Calculated properties

Crystal, Space group, Method, Result
Ca₂Au₂Cd₃, C2/m, PET-MAD-S 1.6 (machine-learned potential), cell volume V 326.3 Å³; number of formula units Z 2
alpha-Ta5Si3, I4/mcm, r2SCAN meta-GGA, cell volume V 505.0 Å³; number of formula units Z 4
Mg2Ge2AsP3, C2, r²SCAN+rVV10, cell volume V 359.7 Å³; number of formula units Z 2
ZrSnS₄, C2/m, DFT-LDA, cell volume V (24 atoms) 511.3 Å³
Sn₄C₂TeSe, P6̄m2, r²SCAN+SOC, cell volume V 162.7 Å³; number of formula units Z 1
NiTa₂Cl₁₂, P1̄, r²SCAN+rVV10, cell volume V 350.2 Å³; number of formula units Z 1; volume per atom 23.35 Å³
CoPdNi₂Si₄, Pm, DFT (PBEsol), cell volume V 99.07 Å³; number of atoms in the cell 8; volume per atom 12.38 Å³
ScMgAg, P6̄2m, r2SCAN meta-GGA, cell volume V (9 atoms) 186.7 Å³; volume per atom 20.74 Å³
TiNb₄Mo₅, P4/mmm, r2SCAN meta-GGA, cell volume V (Z = 1) 164.7 Å³
InSb-I, -, MS2, cell volume V 276.8 Å³; number of formula units Z 4; volume per atom 34.61 Å³
Ba₄Tl₃InAs₄, Cm, DFT (PBEsol), cell volume V 782.4 Å³; number of atoms in the cell 24
Co3Pd2Pt3, P3m1, DFT (PBEsol), cell volume V 107.8 Å³; number of formula units Z 1
Ta₂MnCo, Fm3̄m, r2SCAN meta-GGA, cell volume V (16 atoms) 228.8 Å³
PbSb2O6-type SrSb₂O₆, P3̄1m, PET-OMAD-S (machine-learned potential), cell volume V 131.0 Å³; number of formula units Z 1
WNi2Ru2, C2/m, r2SCAN meta-GGA, cell volume V (10 atoms) 128.5 Å³; volume per atom 12.85 Å³
ZnCdCu₄O₆, Pmm2, AM05, cell volume V 132.5 Å³; number of atoms in the cell 12